First-principles data

Q: What does HSE06 with spin–orbit coupling give for n-type conduction in BaLiSb [P6_3/mmc]?
A: The max. power factor/τ (T = 300 K) is 12 ×10¹⁰ W/(m K² s), the max. power factor/τ (T = 600 K) is 35 ×10¹⁰ W/(m K² s) and the max. power factor/τ (T = 900 K) is 63 ×10¹⁰ W/(m K² s).

Task: estimate the HSE06 with spin–orbit coupling result for electrons in K2PtCl4 [P4/mmm].
Answer: max. power factor/τ (T = 300 K) 7.0 ×10¹⁰ W/(m K² s), max. power factor/τ (T = 600 K) 20 ×10¹⁰ W/(m K² s) and max. power factor/τ (T = 900 K) 30 ×10¹⁰ W/(m K² s)

Task: estimate the r2SCAN with spin–orbit coupling result for n-type conduction in GaS [R-3m].
Answer: max. power factor/τ (T = 300 K) 18 ×10¹⁰ W/(m K² s), max. power factor/τ (T = 600 K) 54 ×10¹⁰ W/(m K² s) and max. power factor/τ (T = 900 K) 89 ×10¹⁰ W/(m K² s)

Task: estimate the HSE06 with spin–orbit coupling result for p-type conduction in ZnCu2SiTe2S2 [C2].
Answer: max. power factor/τ (T = 300 K) 19 ×10¹⁰ W/(m K² s), max. power factor/τ (T = 600 K) 45 ×10¹⁰ W/(m K² s) and max. power factor/τ (T = 900 K) 66 ×10¹⁰ W/(m K² s)

Task: estimate the r2SCAN with spin–orbit coupling result for electrons in ZrS3 [Cmcm].
Answer: maximum S²σ/τ at 600 K for abs(S) ≥ 100 μV/K 15 ×10¹⁰ W/(m K² s)

Q: What does HSE06 with spin–orbit coupling give for p-type conduction in In3AsTe3 [Cm]?
A: The max. power factor/τ (T = 300 K) is 6.6 ×10¹⁰ W/(m K² s), the max. power factor/τ (T = 600 K) is 16 ×10¹⁰ W/(m K² s) and the max. power factor/τ (T = 900 K) is 23 ×10¹⁰ W/(m K² s).

Q: What does HSE06 with spin–orbit coupling give for p-type conduction in 1T-HfSe2 [P-3m1]?
A: The max. power factor/τ (T = 300 K) is 7.6 ×10¹⁰ W/(m K² s), the max. power factor/τ (T = 600 K) is 22 ×10¹⁰ W/(m K² s) and the max. power factor/τ (T = 900 K) is 37 ×10¹⁰ W/(m K² s).

Task: estimate the HSE06 with spin–orbit coupling result for holes in TaNbO5 [Cc].
Answer: max. power factor/τ (T = 300 K) 12 ×10¹⁰ W/(m K² s), max. power factor/τ (T = 600 K) 27 ×10¹⁰ W/(m K² s) and max. power factor/τ (T = 900 K) 36 ×10¹⁰ W/(m K² s)

Task: estimate the HSE06 with spin–orbit coupling result for p-type conduction in Ag3SiP7 [P2_1/m].
Answer: max. power factor/τ (T = 300 K) 6.7 ×10¹⁰ W/(m K² s), max. power factor/τ (T = 600 K) 17 ×10¹⁰ W/(m K² s) and max. power factor/τ (T = 900 K) 31 ×10¹⁰ W/(m K² s)

Task: estimate the HSE06 with spin–orbit coupling result for p-type conduction in V2Ba3O8 [R-3m].
Answer: max. power factor/τ (T = 300 K) 12 ×10¹⁰ W/(m K² s), max. power factor/τ (T = 600 K) 21 ×10¹⁰ W/(m K² s) and max. power factor/τ (T = 900 K) 21 ×10¹⁰ W/(m K² s)

Task: estimate the r2SCAN with spin–orbit coupling result for holes in Zr2Ru3Sb2 [R3m] (remark: The undoped crystal's own electrons and holes change the coefficient by 10 μV/K or more up to 10¹⁸ per cm³ at 600 K and up to 10¹⁹ at 900 K, and the second set's often at heavier doping and lower temperature too. Those values hang on the gap, and on giving electrons and holes the same relaxation time. HSE06 gives these bands a gap of 1.15 eV).
Answer: maximum S²σ/τ at 300 K for abs(S) ≥ 100 μV/K 7.4 ×10¹⁰ W/(m K² s)

Task: estimate the r2SCAN with spin–orbit coupling result for p-type conduction in K2SnN6H12 [R-3] (remark: The holes are so heavy that they may hop rather than move in bands, which the calculation assumes).
Answer: max. power factor/τ (T = 300 K) 12 ×10¹⁰ W/(m K² s), max. power factor/τ (T = 600 K) 9.9 ×10¹⁰ W/(m K² s) and max. power factor/τ (T = 900 K) 8.7 ×10¹⁰ W/(m K² s)